According to r²SCAN+rVV10, Sn2P2S6 (R-3) has a formation energy from the elements of -0.4 eV per atom.
At the HSE06+D3 level, Er2SeS2 (Immm) shows a formation energy from the elements of -2.3 eV per atom.
At the r²SCAN+rVV10 level, Ba2Mg3O5 (Cmc2_1) shows a formation energy from the elements of -2.9 eV per atom.
According to r²SCAN+rVV10, Rb3CeP2S8 (P2_1) has a formation energy from the elements of -1.3 eV per atom.